Ga2HfPt9 (P4/mmm)
functional: r²SCAN
unscreened plasma energy of free electrons: 3.52 eV
least unscreened plasma energy over polarisations: 3.39 eV
lowest plasmon: 21.42 eV
sunlight absorbed by an opaque piece: 43 %
daylight through a 10 nm film: 11 %
width of hyperbolic range: 0.00 eV

Ag4InLa (F-43m)
functional: GGA-PBEsol
longitudinal speed of sound in a polycrystal: 3.899 km/s
transverse speed of sound in a polycrystal: 2.001 km/s
elastic Debye temperature: 244.3 K